Computed values

We ran r²SCAN+rVV10 shifted to the HSE06 gap on C26H36Br2N4O6 in P-1 and found that its E_onset (direct absorption, α = 1/μm) is 4.16 eV, its computed absorption threshold measured from the band-gap energy is 0.10 eV, its E_onset (direct absorption, α = 10/μm) is 4.21 eV, its direct contribution to the absorption coefficient at 589 nm is 0.00 per μm and its η_max of an ideal 0.5 μm thick solar cell (direct transitions only) is 0.0 %.

We ran r²SCAN+rVV10 on C13H9N3O6S4 in P-1 and found that its computed minimum direct band gap is 0.43 eV.

When Pt in Fm-3m is calculated with r2SCAN, the density is 21.18 g/cc, the E_hull (compound itself excluded from the hull) is 2 meV/atom and the atomization energy per atom is 5.68 eV atom⁻¹. As measured, it has a density of 21.5 g/cm³ (cubic, 298 K) and a cohesive energy of 564 kJ/mol (fcc).

When rhombohedral Al4B6O15 in R3 is calculated with r2SCAN (remark: signs depend on the cell's orientation), the piezoelectric charge constant (d11) is 0.2 pC/N, the piezoelectric charge constant (d14) is 0.4 pC/N, the piezoelectric charge constant (d15) is 0.3 pC/N, the piezoelectric charge constant (d22) is -1.3 pC/N, the piezoelectric charge constant (d31) is -0.2 pC/N and the piezoelectric charge constant (d33) is 0.2 pC/N.

We ran G₀W₀@r²SCAN on Sc2NiS in R-3m (start: r²SCAN) and found that its G0W0 electron lifetime at 2 eV is 5.3 fs, its G0W0 electron inelastic mean free path at 2 eV is 1.03 nm, its G0W0 hole lifetime at 2 eV is 6.0 fs, its hole λ_inel (2 eV, G₀W₀) is 0.5 nm and its G0W0 electron inelastic mean free path at 5 eV is 0.5 nm.

When double perovskite Ca2CoWO6 is calculated with r²SCAN+U and HSE06, the clamped-ion dielectric permittivity ε(∞) is 4.39, the ε0 − ε∞ is 15.3, the refractive index n is 2.10, the n_max − n_min is 0.031, the R (below Eg) is 0.125 and the αel is 14.8 Å³ per formula unit.

We ran r2SCAN on Na3SbO3 in I-43m and found that its band gap pressure coefficient is -9.7 meV/GPa, its computed band gap volume deformation potential is 0.44 eV, its computed V(∂Eg^dir/∂V) is 0.46 eV and its bulk modulus −V(∂P/∂V) is 45.7 GPa.

We ran r²SCANh on monoclinic Y4Bi8Ta3SbO28 in P2/m and found that its computed minimum direct band gap is 3.01 eV, its computed energy gap including spin-orbit interaction is 2.37 eV, its density is 8.46 g/cc and its E_hull (compound itself excluded from the hull) is 52 meV/atom.